* orthorhombic WCoRu [Imm2, #44]: r2SCAN lowest optical phonon frequency at Γ (imaginary shown as negative) 119.9 1/cm
* rhombohedral MnCo₄Ga₃ [R3̄m, #166]: PBEsol lowest optical phonon frequency at Γ (imaginary shown as negative) 131.3 1/cm